HSE06 with spin–orbit coupling run on monoclinic Ba3In2P4 in C2/c, no. 15, conduction electrons finished: Seebeck coefficient at 300 K (doping 1e+18 per cm³) = -504 μV/K, Seebeck coefficient at 300 K (doping 1e+19 per cm³) = -314 μV/K, Seebeck coefficient at 300 K (doping 1e+20 per cm³) = -169 μV/K, Seebeck coefficient at 300 K (doping 1e+21 per cm³) = -68 μV/K
HSE06 with spin–orbit coupling run on cubic BaSrMgTeO6 in F-43m, no. 216, conduction electrons finished: Seebeck coefficient at 300 K (doping 1e+18 per cm³) = -366 μV/K, Seebeck coefficient at 300 K (doping 1e+19 per cm³) = -179 μV/K, Seebeck coefficient at 300 K (doping 1e+20 per cm³) = -52 μV/K
r2SCAN with spin–orbit coupling run on monoclinic K(HF)(H2PO4) in P2_1/c, no. 14, conduction electrons finished: Seebeck coefficient at 300 K (doping 1e+18 per cm³) = -413 μV/K, Seebeck coefficient at 300 K (doping 1e+19 per cm³) = -219 μV/K, Seebeck coefficient at 300 K (doping 1e+20 per cm³) = -71 μV/K
HSE06 with spin–orbit coupling run on Bi(HSeO3)(SeO3) in Cc, holes finished: Seebeck coefficient at 300 K (doping 1e+18 per cm³) = 711 μV/K, Seebeck coefficient at 300 K (doping 1e+19 per cm³) = 513 μV/K, Seebeck coefficient at 300 K (doping 1e+20 per cm³) = 315 μV/K, Seebeck coefficient at 300 K (doping 1e+21 per cm³) = 127 μV/K
HSE06 with spin–orbit coupling run on orthorhombic BaCrO4 in Pnma, no. 62, conduction electrons (remark: The electrons are so heavy that they may hop rather than move in bands, which the calculation assumes) finished: Seebeck coefficient at 300 K (doping 1e+18 per cm³) = -793 μV/K, Seebeck coefficient at 300 K (doping 1e+19 per cm³) = -594 μV/K, Seebeck coefficient at 300 K (doping 1e+20 per cm³) = -397 μV/K, Seebeck coefficient at 300 K (doping 1e+21 per cm³) = -206 μV/K
r2SCAN with spin–orbit coupling run on BaCaMgSb2 in Cmc21, electrons (remark: The undoped crystal's own electrons and holes change the coefficient by 10 μV/K or more up to 10¹⁸ per cm³ at 600 K and up to 10¹⁹ at 900 K, and the second set's often at heavier doping and lower temperature too. Those values hang on the gap, and on giving electrons and holes the same relaxation time. r2SCAN usually makes a gap too narrow. HSE06 gives these bands a gap of 0.63 eV) finished: Seebeck coefficient at 300 K (doping 1e+18 per cm³) = -383 μV/K, Seebeck coefficient at 300 K (doping 1e+19 per cm³) = -194 μV/K, Seebeck coefficient at 300 K (doping 1e+20 per cm³) = -59 μV/K
HSE06 with spin–orbit coupling run on rhombohedral ZrCl in R-3m, no. 166, holes in the valence band finished: Seebeck coefficient at 300 K (doping 1e+18 per cm³) = -30 μV/K, Seebeck coefficient at 300 K (doping 1e+19 per cm³) = -29 μV/K, Seebeck coefficient at 300 K (doping 1e+20 per cm³) = -15 μV/K, Seebeck coefficient at 300 K (doping 1e+21 per cm³) = 14 μV/K
HSE06 with spin–orbit coupling run on monoclinic Ge3TeSe2 in P2_1/m, no. 11, holes in the valence band finished: Seebeck coefficient at 300 K (doping 1e+18 per cm³) = 479 μV/K, Seebeck coefficient at 300 K (doping 1e+19 per cm³) = 283 μV/K, Seebeck coefficient at 300 K (doping 1e+20 per cm³) = 99 μV/K